Simulation summary

Q: What does r²SCAN give for Cu₃VS₄ (copper vanadium sulfide) in I4̄2m?
A: The unit cell volume (16 atoms) is 283.5 Å³ and the volume per atom is 17.72 Å³.

Q: What does r²SCAN give for Zn3GaAl3 in P63/m?
A: The unit cell volume is 219.0 Å³ and the number of formula units Z is 2.

Task: estimate the SevenNet-l3i5 (machine-learned potential) result for cubic ZrO2 in Fm-3m.
Answer: conventional cell volume (Z = 4) 136.5 Å³ and volume per atom 11.38 Å³

Task: estimate the PBEsol result for intermetallic Ti₅Nb₃ in P4/mmm.
Answer: cell volume V (8 atoms) 134.5 Å³ and volume per atom 16.82 Å³

Task: estimate the AM05 result for Sc₃CrO₆ (scandium chromium oxide) in R3̄.
Answer: conventional cell volume (hexagonal axes, 60 atoms) 671.4 Å³

Task: estimate the PET-OMat-S (machine-learned potential) result for intermetallic MoPdGa in P6̄m2.
Answer: unit cell volume 45.77 Å³, number of formula units Z 1 and volume per atom 15.26 Å³

Q: What does r²SCAN give for Ti₈AlSi₃ (titanium aluminum silicide) in P422?
A: The unit cell volume is 189.7 Å³, the number of formula units Z is 1 and the volume per atom is 15.81 Å³.

Q: What does PET-OMAD-S (machine-learned potential) give for CdHg₂Te₃ (cadmium mercury telluride) in Cm?
A: The unit cell volume is 828.5 Å³ and the number of formula units Z is 4.

Q: What does r²SCAN give for GaO₃Si in P3̄1m?
A: The cell volume V (Z = 2) is 115.2 Å³ and the volume per atom is 11.52 Å³.

Q: What does r2SCAN+rVV10 give for AlC₈NSi₈ in P3m1?
A: The volume of the conventional unit cell (Z = 1) is 185.8 Å³.

Task: estimate the r²SCAN result for intermetallic Ag₁₂NiIn₃ in P4/mmm.
Answer: volume of the conventional unit cell 282.5 Å³ and number of formula units Z 1

Task: estimate the r²SCAN result for K5NaP2 in P-6m2.
Answer: cell volume V 261.8 Å³ and number of formula units Z 1